First-principles data

compound  symmetry  theory  result
HfSiO4  I41/amd  r²SCAN  unit cell volume (24 atoms) 256.4 Å³; volume per atom 10.68 Å³
Ga3Al2As4Sb  R3m, no. 160  PBEsol  unit-cell volume (hexagonal axes) 718.8 Å³; number of formula units Z 3
Ba3Cu4Al4  I-43m  r²SCAN  unit cell volume (22 atoms) 514.8 Å³
TiRuAl2  F-43m, no. 216  vdW-DF2  cell volume 242.6 Å³; number of formula units Z 4
Lu2In2GaN5  R-3m, no. 166  PBEsol  unit cell volume (hexagonal axes, Z = 3) 364.3 Å³
SnSi3C4  Amm2, no. 38  MACE-MPA-0 (machine-learned potential)  conventional cell volume 189.9 Å³; number of formula units Z 2
Rh2WO6  P42/mnm, no. 136  r2SCANh  cell volume 192.4 Å³; number of atoms in the cell 18; volume per atom 10.69 Å³
TiWB  Fmmm, no. 69  r²SCAN  cell volume 293.0 Å³; number of atoms in the cell 24
LiRhF6  R-3, no. 148  r²SCAN  unit cell volume (hexagonal axes, 24 atoms) 287.8 Å³; volume per atom 11.99 Å³
ordered Si2.5Ge0.5N4  Pm, no. 6  PET-MAD-S 1.6 (machine-learned potential)  unit cell volume (14 atoms) 149.7 Å³
L12 FeNi3  Pm-3m, no. 221  vdW-DF2  conventional cell volume (4 atoms) 48.00 Å³; volume per atom 12.00 Å³
Sc2NS  R3m, no. 160  HSE06  cell volume (hexagonal axes) 171.5 Å³; number of formula units Z 3; volume per atom 14.29 Å³
Sc5Sb  Cmmm, no. 65  r²SCAN  cell volume (Z = 2) 282.1 Å³
ZrSi2O6  C222, no. 21  r²SCAN  conventional cell volume 306.7 Å³; number of atoms in the cell 18; volume per atom 17.04 Å³
Cu2SnGeO6  R3, no. 146  SevenNet-l3i5 (machine-learned potential)  conventional cell volume (hexagonal axes, 30 atoms) 327.0 Å³
Li6Zn3Ge3O4N4F4  I-4, no. 82  HSE06  unit cell volume 516.0 Å³; number of formula units Z 2
Mn10Fe10B19  P1, no. 1  r²SCAN  unit cell volume 328.4 Å³; number of atoms in the cell 39; volume per atom 8.420 Å³
ordered Ga0.5Al0.5N  P3m1, no. 156  r2SCAN+rVV10  volume of the conventional unit cell (4 atoms) 43.36 Å³
CsTi3Sb3  C2/m, no. 12  r2SCAN+rVV10  unit-cell volume 742.0 Å³; number of formula units Z 4
WS3  P4/nmm  HSE12  conventional cell volume 254.0 Å³; number of atoms in the cell 8; volume per atom 31.75 Å³
Sb4SiSe4S4  Imm2, no. 44  MS2  unit cell volume (26 atoms) 710.0 Å³
CaYPtZn  Amm2, no. 38  r²SCAN  cell volume V 186.7 Å³; number of atoms in the cell 8
InSiSe3  P-31m, no. 162  r2SCAN+rVV10  cell volume V (10 atoms) 250.2 Å³; volume per atom 25.02 Å³
Rb3Tl3Cl2Br4  Cm, no. 8  PET-OMat-S (machine-learned potential)  unit cell volume 941.1 Å³; number of atoms in the cell 24
Co3Si3Ge  Cm, no. 8  HSE06  unit-cell volume 175.1 Å³; number of formula units Z 2
RaMnFe2O6  Cm, no. 8  r²SCAN  unit cell volume 292.2 Å³; number of formula units Z 2
Sr2IrAu3Ge4  P-4m2, no. 115  r²SCAN  unit-cell volume (10 atoms) 208.1 Å³; volume per atom 20.81 Å³
Zr3Te2  I4/mmm, no. 139  LDA  volume of the unit cell 237.2 Å³; number of formula units Z 2; volume per atom 23.72 Å³
K2Cu  P6/mmm, no. 191  LAK  unit cell volume (Z = 1) 112.4 Å³; volume per atom 37.46 Å³
Ba5PtSe4  I4/mmm, no. 139  r2SCAN+rVV10  volume of the conventional unit cell 705.6 Å³; number of atoms in the cell 20
Zn2VO4  Imma, no. 74  r2SCAN+rVV10  cell volume V 292.6 Å³; number of formula units Z 4
NbMoW2Ru4Co8  I4mm, no. 107  MACE-MPA-0 (machine-learned potential)  unit cell volume 409.3 Å³; number of atoms in the cell 32